{"formula": "rhombohedral MgZn2IrO6", "sg": "R3", "xc": "r²SCAN", "C11 [GPa]": 285, "C12 [GPa]": 141, "C13 [GPa]": 112, "C33 [GPa]": 234, "C44 [GPa]": 69.2, "C14 [GPa]": 3.6}
{"formula": "monoclinic Na3Mg2SbS6", "sg": "C2/m", "xc": "r²SCAN", "C11 [GPa]": 107, "C12 [GPa]": 30.9, "C13 [GPa]": 22.7, "C22 [GPa]": 108, "C23 [GPa]": 22.3, "C33 [GPa]": 84.9}
{"formula": "rhombohedral AgFe(CO3)2", "sg": "R-3", "xc": "r2SCAN+U", "C11 [GPa]": 199, "C12 [GPa]": 74.8, "C13 [GPa]": 62.7, "C33 [GPa]": 79.0, "C44 [GPa]": 20.6, "C14 [GPa]": 9.3}
{"formula": "monoclinic Ca2TeO5", "sg": "C2/c", "xc": "r²SCAN", "C44 [GPa]": 71.2, "C55 [GPa]": 64.3, "C66 [GPa]": 42.9, "C15 [GPa]": 16.1, "C25 [GPa]": -3.1, "C35 [GPa]": -24.4}
{"formula": "Ti4W2Al3C3", "sg": "C2/c", "xc": "r²SCAN", "C11 [GPa]": 345, "C12 [GPa]": 89.7, "C13 [GPa]": 102, "C22 [GPa]": 339, "C23 [GPa]": 103, "C33 [GPa]": 343}
{"formula": "trigonal Y3Mg2Ga", "sg": "P-3m1", "xc": "r²SCAN", "C11 [GPa]": 111, "C12 [GPa]": 30.7, "C13 [GPa]": 16.2, "C33 [GPa]": 118, "C44 [GPa]": 28.9, "C14 [GPa]": 16.1}
{"formula": "double perovskite Gd2MgIrO6", "xc": "r²SCAN", "C44 [GPa]": 92.9, "C55 [GPa]": 54.6, "C66 [GPa]": 92.1, "C15 [GPa]": -7.8, "C25 [GPa]": -4.6, "C35 [GPa]": 17.1}
{"formula": "Ti3Al2Sn", "sg": "Cmmm", "xc": "r²SCAN", "C44 [GPa]": 106, "C55 [GPa]": 109, "C66 [GPa]": 84.8}
{"formula": "monoclinic Ho7Au2Te2", "sg": "C2/m", "xc": "r²SCAN", "C44 [GPa]": 39.3, "C55 [GPa]": 34.9, "C66 [GPa]": 40.8, "C15 [GPa]": -0.4, "C25 [GPa]": 1.2, "C35 [GPa]": 1.2}
{"formula": "orthorhombic V3WMo8", "sg": "Immm", "xc": "r²SCAN", "C44 [GPa]": 88.7, "C55 [GPa]": 88.1, "C66 [GPa]": 154}
{"formula": "orthorhombic Ca2Ir2Sn", "sg": "Immm", "xc": "r²SCAN", "C11 [GPa]": 180, "C12 [GPa]": 97.5, "C13 [GPa]": 61.7, "C22 [GPa]": 226, "C23 [GPa]": 32.8, "C33 [GPa]": 119}
{"formula": "tetragonal LaNb2Ru2", "sg": "I4/mmm", "xc": "r²SCAN", "C11 [GPa]": 206, "C12 [GPa]": 134, "C13 [GPa]": 109, "C33 [GPa]": 162, "C44 [GPa]": 18.3, "C66 [GPa]": 61.1}
{"formula": "Hf5CN4", "sg": "R-3m", "xc": "r²SCAN", "C11 [GPa]": 494, "C12 [GPa]": 152, "C13 [GPa]": 174, "C33 [GPa]": 471, "C44 [GPa]": 201, "C14 [GPa]": 39.2}
{"formula": "triclinic C28H32O4S2", "sg": "P-1", "xc": "r2SCAN+rVV10", "C44 [GPa]": 7.4, "C55 [GPa]": 9.3, "C66 [GPa]": 9.5, "C14 [GPa]": -0.3, "C15 [GPa]": 2.4, "C16 [GPa]": -1.0}
{"formula": "NiAuGa4", "sg": "P4/mmm", "xc": "r²SCAN", "C11 [GPa]": 152, "C12 [GPa]": 72.2, "C13 [GPa]": 93.5, "C33 [GPa]": 146, "C44 [GPa]": 46.3, "C66 [GPa]": 33.9}
{"formula": "triclinic C12H13N3S", "sg": "P-1", "xc": "r2SCAN+rVV10", "C45 [GPa]": -0.5, "C46 [GPa]": 0.2, "C56 [GPa]": -0.1}
{"formula": "orthorhombic Sr3InP3", "sg": "Cmce", "xc": "r2SCAN+rVV10", "C44 [GPa]": 27.7, "C55 [GPa]": 25.5, "C66 [GPa]": 22.8}
{"formula": "orthorhombic Y2Si3", "sg": "Imm2", "xc": "r²SCAN", "C44 [GPa]": 26.8, "C55 [GPa]": 51.1, "C66 [GPa]": 64.7}
{"formula": "tetragonal SrCaLa2Co", "sg": "P4/mmm", "xc": "r²SCAN", "C11 [GPa]": 55.1, "C12 [GPa]": 24.0, "C13 [GPa]": 16.6, "C33 [GPa]": 49.9, "C44 [GPa]": 14.6, "C66 [GPa]": 21.8}
{"formula": "monoclinic Ba2GeO4", "sg": "P2_1/m", "xc": "r²SCAN", "C44 [GPa]": 20.4, "C55 [GPa]": 29.3, "C66 [GPa]": 13.3, "C15 [GPa]": -23.0, "C25 [GPa]": -2.1, "C35 [GPa]": -15.0}
{"formula": "orthorhombic YAsO", "sg": "Imm2", "xc": "r²SCAN", "C44 [GPa]": 16.0, "C55 [GPa]": 91.4, "C66 [GPa]": 12.9}
{"formula": "monoclinic Bi14Mo5O36", "sg": "C2", "xc": "r²SCAN", "C11 [GPa]": 131, "C12 [GPa]": 37.7, "C13 [GPa]": 55.9, "C22 [GPa]": 120, "C23 [GPa]": 53.5, "C33 [GPa]": 116}
{"formula": "Rb3MnO3", "sg": "P21/c", "xc": "r2SCAN+U", "C11 [GPa]": 56.1, "C12 [GPa]": 26.9, "C13 [GPa]": 34.2, "C22 [GPa]": 59.5, "C23 [GPa]": 22.4, "C33 [GPa]": 63.3}
{"formula": "hexagonal MoMn2", "sg": "P6_3/mmc", "xc": "r²SCAN", "C11 [GPa]": 235, "C12 [GPa]": 9.6, "C13 [GPa]": 45.4, "C33 [GPa]": 301, "C44 [GPa]": 88.9}
{"formula": "C10H12N4OS", "sg": "P-1", "xc": "r2SCAN+rVV10", "C44 [GPa]": 14.8, "C55 [GPa]": 9.0, "C66 [GPa]": 12.6, "C14 [GPa]": 0.3, "C15 [GPa]": -3.7, "C16 [GPa]": 2.3}
{"formula": "tetragonal RuIr4", "sg": "I4/m", "xc": "r²SCAN", "C16 [GPa]": -45.1}
{"formula": "hexagonal Hf6NiSn2", "sg": "P-62m", "xc": "r²SCAN", "C11 [GPa]": 219, "C12 [GPa]": 76.2, "C13 [GPa]": 103, "C33 [GPa]": 165, "C44 [GPa]": 93.0}
{"formula": "monoclinic MnPtCl6", "sg": "C2", "xc": "r2SCAN+U+rVV10", "C44 [GPa]": 4.5, "C55 [GPa]": 7.0, "C66 [GPa]": 14.6, "C15 [GPa]": -0.1, "C25 [GPa]": -0.3, "C35 [GPa]": -0.8}
{"formula": "BaMnSi2S6", "sg": "C2/c", "xc": "r²SCAN", "C44 [GPa]": 26.2, "C55 [GPa]": 30.0, "C66 [GPa]": 23.7, "C15 [GPa]": 1.9, "C25 [GPa]": 0.1, "C35 [GPa]": 0.4}
{"formula": "trigonal Sc3Ru2Pt", "sg": "P-3m1", "xc": "r²SCAN", "C11 [GPa]": 249, "C12 [GPa]": 107, "C13 [GPa]": 113, "C33 [GPa]": 245, "C44 [GPa]": 79.6, "C14 [GPa]": 10.1}
{"formula": "monoclinic Sr3Be2O5", "sg": "P2_1/c", "xc": "r²SCAN", "C46 [GPa]": 28.0}
{"formula": "triclinic C4H10N16O8", "sg": "P-1", "xc": "r2SCAN+rVV10", "C11 [GPa]": 38.2, "C12 [GPa]": 9.3, "C13 [GPa]": 18.4, "C22 [GPa]": 30.6, "C23 [GPa]": 10.7, "C33 [GPa]": 90.3}